First-principles data

Compound; Symmetry; Functional; Remark; M_tot [μB per formula unit]
CsNaCdTe2; Cccm, no. 66; r2SCANh; -; 0.00
LiBe2GaTe4; I-42m, no. 121; HSEsol; -; 0.00
Hf3VTe8; R-3m, no. 166; rev-vdW-DF2; doubtful; 0.00
TiNbF6; Fm-3m, no. 225; MS0; "doubtful; another spin order may be lower"; 3.00
Ba6Ge2O; P21/c, no. 14; DFT-r2SCAN; -; 0.00
Y2CClF; P3m1, no. 156; r2SCAN+rVV10; -; 0.00
MnFeCoPd; P4mm, no. 99; GAM; another spin order may be lower; 8.44
Pd3HgH; Pm-3m, no. 221; r2SCAN+rVV10; -; 0.00